First-principles data

[PBEsol+DMFT] Ga₂Ti₂Fe (P4/mbm), biaxially strained by -1.5% in the (001) plane: Sommerfeld coefficient = 19.910 mJ/(mol K²)
[r2SCAN, quasi-harmonic to first order, at constant pressure, with the electrons' part, if any] Nb₁₀C₇ (C2/m): CP (r²SCAN, T = 300 K) = 330 J/(mol K)
[r2SCAN+rVV10] potassium ytterbium selenide (KYbSe2) (R3̄m): E above hull = 0.0 meV/atom, cohesive energy (E_coh) = 3.97 eV/atom, electronic DOS g(EF) = 0.76 per eV per atom, Sommerfeld constant without mass enhancement = 7.20 mJ/(mol K²), volumetric mass density = 5.48 g/cm³, formation energy per atom including spin-orbit coupling = -1.848 eV/atom
[r2SCAN+rVV10] diantimony triselenide (Sb2Se3) (P2₁/c): phonon entropy at 50 K = 41.5 J/(mol K), phonon entropy at 100 K = 95.0 J/(mol K), phonon entropy at 200 K = 169.0 J/(mol K), phonon entropy at 298 K = 216.5 J/(mol K), phonon entropy at 600 K = 302.0 J/(mol K), phonon entropy at 1000 K = 365.0 J/(mol K) [measured: Sb2Se3 (Pnma): standard entropy = 211.4 J/(mol K) (298 K)]
[r2SCAN meta-GGA] Ba₃GaB₃O₉ (R3̄): phonon entropy at 50 K = 24 J/(mol K), phonon entropy at 100 K = 86 J/(mol K), phonon entropy at 200 K = 210 J/(mol K), phonon entropy at 298 K = 309 J/(mol K), phonon entropy at 600 K = 528 J/(mol K), phonon entropy at 1000 K = 714 J/(mol K)
[r2SCAN meta-GGA] Pt₃Te₂ (R32): E above hull = 42 meV/atom, cohesive energy (E_coh) = 4.58 eV/atom, electronic DOS g(EF) = 0.31 per eV per atom, Sommerfeld constant without mass enhancement = 3.70 mJ/(mol K²), volumetric mass density = 13.12 g/cm³, formation energy per atom including spin-orbit coupling = -0.206 eV/atom
[r2SCAN meta-GGA] Ti₅MnN₆ (C2/m): E above hull = 23 meV/atom, cohesive energy (E_coh) = 6.31 eV/atom, electronic DOS g(EF) = 0.39 per eV per atom, Sommerfeld constant without mass enhancement = 11.0 mJ/(mol K²), volumetric mass density = 5.47 g/cm³
[r2SCAN+rVV10] RhCa₆Te₂ (P6̄2m): E above hull = 95 meV/atom, cohesive energy (E_coh) = 3.57 eV/atom, electronic DOS g(EF) = 0.28 per eV per atom, Sommerfeld constant without mass enhancement = 5.85 mJ/(mol K²), volumetric mass density = 3.73 g/cm³, formation energy per atom including spin-orbit coupling = -0.883 eV/atom